DFT results

| Crystal | Symmetry | Theory | Remark | Result |
|---|---|---|---|---|
| monoclinic RuNi4Co | #12 | r2SCAN meta-GGA | - | magnetic moment 6.45 μB/formula unit |
| trigonal ReMoTiS6 | #156 | HSE06 hybrid DFT | another spin order may be lower | net magnetic moment 0.61 μB per formula unit |